Computed values

We ran r2SCAN meta-GGA on L21 GdPd₂In and found that its absolute DOS spin polarization at EF is 0.0 %.